According to PBEsol, Sr2Ag (I4/mmm) (on the lattice of Ba2Ag) has a ρλ product along [001] of 16.07 10⁻¹⁶ Ω m².
According to PBEsol, HfCuAl (P4/nmm) (on the lattice of HfCuSn) (remark: doubtful: two programs disagree under PBEsol) has a ρλ product along [001] of 27.61 10⁻¹⁶ Ω m².
According to PBEsol, HfVAl (P4/nmm, no. 129) has a ρλ product along [001] of 16.29 10⁻¹⁶ Ω m².
According to r2SCAN, TiPdIn (P63/mmc) has a ρλ product along [001] of 5.208 10⁻¹⁶ Ω m².
At the PBEsol level, CuSn2Sb (R-3m, no. 166) shows a ρλ product along [001] of 6.622 10⁻¹⁶ Ω m².
According to r2SCAN, GaAl5 (P-3m1) has a ρλ product along [001] of 5.657 10⁻¹⁶ Ω m².
According to r2SCAN, CoAuIn3 (P3m1, no. 156) has a ρλ product along [001] of 32.27 10⁻¹⁶ Ω m².
According to r2SCAN, Ca3AgMg2 (P4/mmm, no. 123) (constrained to the Ca3AgIn2 lattice) has a ρλ product along [001] of 12.12 10⁻¹⁶ Ω m².
At the PBEsol level, Ta2CoAl3 (R-3m) shows a ρλ product along [001] of 11.77 10⁻¹⁶ Ω m², a Hill-averaged Poisson ratio of 0.235, a polycrystalline longitudinal elastic wave velocity vl of 5.961 km s⁻¹, a transverse acoustic velocity vT in polycrystalline form of 3.510 km s⁻¹ and an elastic-constant Debye temperature TD of 476.1 K.